With r2SCAN+rVV10, we obtain for BaGeSe₃ (C2/m, no. 12) a cell volume per atom of 29 Å³ per atom. Calculations on (C₄H₆O₄)(CH₄ON₂) (P1̄, no. 2) with r2SCAN+rVV10 yield a cell volume per atom of 9 Å³ per atom.